1. KCuHf2Se5 (Cmcm): r2SCAN unit-cell volume (36 atoms) 927.0 Å³, volume per atom 25.75 Å³
2. Th2Zn17-type Sm2Zn17: PBE unit cell volume (hexagonal axes) 929.1 Å³, number of atoms in the cell 57
3. orthorhombic tridymite (SiO2) (C2221): PBEsol volume of the unit cell 369.1 Å³, number of formula units Z 8, volume per atom 15.38 Å³
4. ScTiN2 (Pmmn): LDA cell volume V 78.89 Å³, number of atoms in the cell 8
5. intermetallic Pt4PdCo7 (P-1): PBEsol unit cell volume (Z = 1) 149.8 Å³
6. CsAg3S2 (cesium silver sulfide) (R-3m): HSEsol unit cell volume (hexagonal axes, Z = 3) 615.4 Å³
7. Co2Al2Ge (cobalt aluminum germanide) (P-3m1): r²SCAN-L volume of the conventional unit cell 66.50 Å³, number of atoms in the cell 5
8. TmRhSi3 (P4/nmm): r2SCAN unit-cell volume (Z = 2) 165.2 Å³, volume per atom 16.52 Å³
9. Be2CdS2Se (Cmc21): PBEsol cell volume 428.1 Å³, number of atoms in the cell 24, volume per atom 17.84 Å³
10. SrAg4As2 (strontium silver arsenide) (R-3m): r2SCAN cell volume (hexagonal axes) 440.8 Å³, number of formula units Z 3
11. La3N2S (P-3m1): r²SCAN+rVV10+SOC unit cell volume 123.3 Å³, number of formula units Z 1
12. LaGdZn2Sb2O2 (P4mm): r2SCAN unit cell volume (8 atoms) 165.4 Å³
13. YAgSe2 (yttrium silver selenide) (P-421m): r²SCAN+rVV10 cell volume V 193.3 Å³, number of formula units Z 2, volume per atom 24.16 Å³
14. β-Ge3N4 (P63/m): PBEsol conventional cell volume (14 atoms) 173.0 Å³, volume per atom 12.36 Å³
15. intermetallic LaHf2Pd9 (P4/mmm): r2SCAN unit-cell volume (Z = 1) 199.8 Å³
16. Mg2Zn3S4Te (R3m): HSE06 unit cell volume (hexagonal axes) 685.2 Å³, number of formula units Z 3, volume per atom 22.84 Å³
17. intermetallic BaZnIn (C2/m): r²SCAN+SOC volume of the conventional unit cell (Z = 4) 352.2 Å³
18. MgCdPb2O4 (magnesium cadmium lead oxide) (Pm): MACE-MPA-0+D3(BJ) (machine-learned potential) unit cell volume 146.2 Å³, number of formula units Z 1, volume per atom 18.28 Å³
19. Y2PdSb2 (P63mc): r2SCAN cell volume 255.6 Å³, number of formula units Z 2
20. Ca2Cu(SeO2Cl)2(SeO3)2 (P-1): r²SCAN+U unit cell volume (Z = 1) 312.9 Å³
21. Ta4N5 (I4/m): PBE cell volume V 204.0 Å³, number of formula units Z 2
22. TaMoS2Te2 (P3m1): LDA conventional cell volume 126.0 Å³, number of atoms in the cell 6
23. C14 ScMn2 (P63/mmc): revPBE+D3 cell volume V (Z = 4) 161.6 Å³
24. WO2 (tungsten oxide) (P21/c): PBE unit cell volume 123.0 Å³, number of atoms in the cell 12, volume per atom 10.25 Å³